Calculated properties

According to r2SCAN+rVV10, a Mo<sub>3</sub>Te<sub>4</sub>(01-12) (R-3)/BiSe<sub>2</sub>(100) (C2/m) stack has a closest atomic contact across the interface of 2.55 Å and an interfacial dipole of 0.63 eV.
According to r2SCAN+rVV10, a SiO<sub>2</sub>(10-10) (P3<sub>2</sub>21)/ZnSnF<sub>6</sub>(01-12) (R-3) stack has a closest atomic contact across the interface of 1.61 Å.
According to r2SCAN+rVV10, a Re(0001) (P6<sub>3</sub>/mmc)/Sm<sub>2</sub>O<sub>2</sub>Se(01-11) (P-3m1) stack has a closest atomic contact across the interface of 2.14 Å and an interfacial dipole of 1.82 eV.
At the r2SCAN+rVV10 level, a ZrSi<sub>2</sub>(021) (Cmcm)/TlBiS<sub>2</sub>(0001) (R-3m) stack shows a closest atomic contact across the interface of 2.88 Å and an interfacial dipole of 0.88 eV.
According to r2SCAN+rVV10, a Ta(100) (Im-3m)/HfO<sub>2</sub>(001) (P4<sub>2</sub>/nmc) stack has a closest atomic contact across the interface of 2.01 Å and an interfacial dipole of -0.268 eV.
At the r2SCAN+rVV10 level, a CaCN<sub>2</sub>(01-12) (R-3m)/SiO<sub>2</sub>(10-10) (P3<sub>2</sub>21) stack shows a closest atomic contact across the interface of 1.72 Å.
At the r2SCAN+rVV10 level, a Cu(110) (Fm-3m)/BP(110) (F-43m) stack shows a closest atomic contact across the interface of 2.09 Å and an interfacial dipole of -0.904 eV.
At the r2SCAN+rVV10 level, a Mo<sub>2</sub>N(001) (I4<sub>1</sub>/amd)/SiO<sub>2</sub>(001) (I-42d) stack shows a closest atomic contact across the interface of 1.78 Å.
At the r2SCAN+rVV10 level, a BP(100) (F-43m)/BaO(100) (Fm-3m) stack shows a closest atomic contact across the interface of 1.32 Å.
According to r2SCAN+rVV10, P3121 GeO2(10-11) on Ia-3 Ho2O3(100) has a closest atomic contact across the interface of 1.71 Å.
At the r2SCAN+rVV10 level, a TaN(10-11) (P-62m)/BaCO<sub>3</sub>(101) (Pnma) stack shows a closest atomic contact across the interface of 2.15 Å and an interfacial dipole of 2.37 eV.
At the r2SCAN+rVV10 level, a Ta<sub>2</sub>B(211) (I4/mcm)/NaScO<sub>2</sub>(10-11) (R-3m) stack shows a closest atomic contact across the interface of 2.03 Å and an interfacial dipole of 3.14 eV.